compound, symmetry, method, remark, energy of mixing from Nb3S4 and Ta3S4 in the P63/m structure [meV/atom]
Ta5NbS8, Pm, rMS-RPBEl, doubtful: it includes the strain energy of another functional's geometry, -2.717